{"formula": "V2LiO5", "sg": "Pmn21, no. 31", "xc": "r²SCAN+U", "elastic tensor component C11 [GPa]": 181, "elastic tensor component C12 [GPa]": 38.5, "elastic tensor component C13 [GPa]": 90.1, "elastic tensor component C22 [GPa]": 49.9, "elastic tensor component C23 [GPa]": 22.6, "elastic tensor component C33 [GPa]": 172}
{"formula": "In3SrBa2", "sg": "Cmmm, no. 65", "xc": "DFT (r2SCAN)", "elastic tensor component C44 [GPa]": 24.2, "elastic tensor component C55 [GPa]": 24.8}